First-principles data

With r2SCAN+rVV10, we obtain for salesite CuIO₄H a sizes of spin moments (with spin-orbit coupling, Cu) of 0.66 μB.
Calculations on orthorhombic Sn₂Pd₅ (Ibam) with HISS yield a density of states within about 0.4 eV of the Fermi level of 0.275 states/eV per atom.
With HSE06, we obtain for Li2Mn3RhO8 (C2/m) a computed band gap of 1.71 eV.
With r2SCAN, we obtain for monoclinic GaAlCu₄S₆ (Cm) ((001) in-plane biaxial strain of +2.4%) a lowest optical phonon at the zone centre (negative if imaginary) of 69.39 cm⁻¹.
Calculations on trigonal CoCsSbCl₆ (P312) with r2SCAN+U+rVV10 yield an electron mass (in the ab plane) of 20 m_e.
With r2SCAN, we obtain for orthorhombic Ga₈Au₂Pd₃ (Cmmm) an absorption of a small sphere in water (400 to 700 nm) of 13 μm²/μm³ and an absorption of a small sphere in water (700 to 1350 nm) of 3.7 μm²/μm³.
With r2SCAN, we obtain for tetragonal GaNi₄Ca₂As₃ (P4̄m2) a shear modulus of 46.5 GPa, a Young's modulus of 122 GPa, a Poisson ratio of 0.31, a density of 6.34 g/cm³, a hydrostatic bulk modulus of 109 GPa and a universal anisotropy index of 0.33.
With PET-OMat-S (machine-learned potential), we obtain for a neutral Mg vacancy in MgY4Ga3 (P4/mmm) (32-atom cell, from the pure elements) a formation energy of 0.34 eV.